Simulation summary

Formula, Space group, Method, Result
RaPb₃Cl₈, "Pm3̄m, cubic", r²SCAN+rVV10 shifted to the HSE06 gap, onset of direct absorption at 10 per μm 5.11 eV; direct absorption at 589 nm 0.00 per μm; efficiency of an ideal solar cell 0.5 μm thick by direct absorption 0.0 %
K₂ClF₆, "C2/m, monoclinic", r²SCAN shifted to the HSE06 gap, onset of direct absorption at 10 per μm 1.93 eV
Fr2KGdCl6, Fm-3m, r²SCAN+rVV10 shifted to the HSE06 gap, onset of direct absorption at 10 per μm 7.49 eV; direct absorption at 589 nm 0.00 per μm; efficiency of an ideal solar cell 0.5 μm thick by direct absorption 0.0 %
C₉H₃BCl₄F₂N₂, "P1̄, triclinic", r²SCAN+rVV10 shifted to the HSE06 gap, onset of direct absorption at 10 per μm 2.17 eV; efficiency of an ideal solar cell 0.5 μm thick by direct absorption 19.3 %
BaSrBiSbO₆, "F4̄3m, cubic", r²SCAN shifted to the HSE06 gap, onset of direct absorption at 10 per μm 4.07 eV; direct absorption at 589 nm 0.00 per μm; efficiency of an ideal solar cell 0.5 μm thick by direct absorption 0.0 %
Ba₂AlTaO₆, "Fm3̄m, cubic", r²SCAN shifted to the HSE06 gap, onset of direct absorption at 10 per μm 5.69 eV; direct absorption at 589 nm 0.00 per μm; efficiency of an ideal solar cell 0.5 μm thick by direct absorption 0.0 %
Ra₂Te₃, "P1̄, triclinic", r²SCAN+rVV10 shifted to the HSE06 gap, onset of direct absorption at 10 per μm 2.15 eV; efficiency of an ideal solar cell 0.5 μm thick by direct absorption 21.3 %
Sr₂N₂Br, "C2/c, monoclinic", r²SCAN shifted to the HSE06 gap, onset of direct absorption at 10 per μm 1.23 eV; efficiency of an ideal solar cell 0.5 μm thick by direct absorption 26.1 %
Fr₂RbSbBr₆, "Fm3̄m, cubic", r²SCAN+rVV10 shifted to the HSE06 gap, onset of direct absorption at 10 per μm 3.77 eV; direct absorption at 589 nm 0.00 per μm; efficiency of an ideal solar cell 0.5 μm thick by direct absorption 1.0 %
C₃₀H₃₈N₆O₂, "P1̄, triclinic", r²SCAN+rVV10 shifted to the HSE06 gap, onset of direct absorption at 10 per μm 1.73 eV; efficiency of an ideal solar cell 0.5 μm thick by direct absorption 23.1 %
Cs2NaAsCl6, Fm-3m, r²SCAN+rVV10 shifted to the HSE06 gap, onset of direct absorption at 10 per μm 4.22 eV; direct absorption at 589 nm 0.00 per μm; efficiency of an ideal solar cell 0.5 μm thick by direct absorption 0.0 %
LiAc₂TcO₆, "P2₁/c, monoclinic", r²SCAN shifted to the HSE06 gap, onset of direct absorption at 10 per μm 1.71 eV; efficiency of an ideal solar cell 0.5 μm thick by direct absorption 20.9 %